Calculated properties

Compound & Space group & Method & Remark & Result \\
\hline
V2Se3 & C2/m & r2SCAN+rVV10 & - & cell volume V 395.8 Å³; number of formula units Z 4; volume per atom 19.79 Å³ \\
Na2InSbIBr5 & P1 & LDA & - & cell volume (10 atoms) 303.9 Å³; volume per atom 30.39 Å³ \\
A15 niobium-tin & Pm-3n & PET-OMAD-S (machine-learned potential) & - & unit cell volume 145.4 Å³; number of atoms in the cell 8 \\
U(PO4)(OH) & Cmce & r2SCAN+U & - & volume of the conventional unit cell (64 atoms) 798.1 Å³; volume per atom 12.47 Å³ \\
Co3Tc & Pm-3m & MACE-MPA-0 (machine-learned potential) & - & unit cell volume (4 atoms) 46.22 Å³; volume per atom 11.56 Å³ \\
Sc4Ir2Mg & R-3m & r²SCAN & - & unit cell volume (hexagonal axes, Z = 3) 415.8 Å³ \\
MnHgS2 & P-4m2 & PET-OMat-S (machine-learned potential) & not the ground state & unit-cell volume 97.36 Å³; number of formula units Z 1 \\
LiMnF5 & C2/c & PBE+U & - & conventional cell volume (Z = 4) 385.3 Å³ \\
ZnPt5P & P4/mmm & r2SCAN+SOC & - & cell volume V (7 atoms) 104.8 Å³; volume per atom 14.97 Å³ \\
CsCrGe2Cl8 & P-3 & r2SCAN+U+rVV10 & - & conventional cell volume 318.6 Å³; number of formula units Z 1; volume per atom 26.55 Å³ \\
chrysoberyl (beryllium aluminate) & - & PBE+D3 & - & unit-cell volume 229.9 Å³; number of formula units Z 4; volume per atom 8.210 Å³ \\
MgCdS2 & R3m & r²SCAN & - & conventional cell volume (hexagonal axes) 288.1 Å³; number of atoms in the cell 12 \\
DyPdCu3Au & R3m & MACE-MPA-0 (machine-learned potential) & - & unit-cell volume (hexagonal axes, 18 atoms) 288.5 Å³ \\
Rb4KF5 & I4/m & r²SCAN & - & unit cell volume (20 atoms) 433.4 Å³; volume per atom 21.67 Å³ \\
CoNiC2 & Pm & MS-B86bl & - & unit cell volume (Z = 1) 31.69 Å³ \\
AgZn & P-6m2 & MACE-MPA-0 (machine-learned potential) & - & conventional cell volume 32.93 Å³; number of atoms in the cell 2 \\
NiAg2Al3 & P4/mmm & PET-OMat-S (machine-learned potential) & - & unit cell volume 90.58 Å³; number of formula units Z 1; volume per atom 15.10 Å³ \\
Ba2Mo5O10 & P-1 & r2SCAN+U & - & volume of the unit cell (Z = 1) 268.9 Å³ \\
RbMgCsF4 & I4mm & r2SCAN+D3(BJ) & - & unit cell volume 239.9 Å³; number of formula units Z 2; volume per atom 17.14 Å³ \\
hafnium titanate & Cmmm & GGA-PBEsol & - & unit cell volume (12 atoms) 136.1 Å³; volume per atom 11.34 Å³ \\
Cs2CaCd2Te4 & C2/m & PET-OMat-S (machine-learned potential) & - & conventional cell volume 715.3 Å³; number of atoms in the cell 18 \\
Nb2VO6 & P42/mnm & PBE+U & - & unit cell volume 218.3 Å³; number of formula units Z 2 \\
Al5AsSb4 & Cm & GGA-PBEsol & - & cell volume V 559.0 Å³; number of atoms in the cell 20 \\
Ni2HfZrS6 & R3 & r2SCAN+rVV10 & - & unit cell volume (hexagonal axes) 563.1 Å³; number of formula units Z 3 \\
Ag2HgGeS4 & I-42m & HSE & - & unit cell volume (Z = 2) 373.6 Å³ \\
V2Al5 & P4/mbm & GGA-PBEsol & - & volume of the conventional unit cell 216.4 Å³; number of formula units Z 2 \\
RuIrGa2 & Fm-3m & HSE & - & unit cell volume (Z = 4) 216.4 Å³ \\
CaIn8 & Fmmm & r²SCAN & - & volume of the unit cell (Z = 4) 951.1 Å³; volume per atom 26.42 Å³ \\
Re2Os2Pt & P63/mmc & r²SCAN & - & unit cell volume (10 atoms) 144.7 Å³ \\
ScGaSi2O7 & C2 & SevenNet-l3i5 (machine-learned potential) & - & volume of the unit cell (22 atoms) 245.8 Å³ \\
Ta2AsP & Pc & PET-OMAD-S (machine-learned potential) & - & cell volume 130.2 Å³; number of formula units Z 2; volume per atom 16.27 Å³ \\
InAsS3 & Immm & GGA-PBEsol & doubtful: it relaxed to a cell whose proportions differ from the given one's by over 8% & unit-cell volume (20 atoms) 470.4 Å³ \\